compound, symmetry, functional, effective hole mass 14° away from the [101] direction [m_e], hole effective mass along the b axis [m_e], effective hole mass 14° away from the [10−1] direction [m_e]
Cs3NpO6Rb2, "C2/m, No. 12", r2SCAN meta-GGA, 1.7, 3.5, 3.9